- Zn11Fe6Ti6O32 (space group C2/m, #12): r²SCAN+U computed electronic band gap 2.3 eV
- MgVO3 (space group Cmcm), Zn substituting for V, 25% Zn: LDA+U computed occupied-unoccupied gap 1.902 eV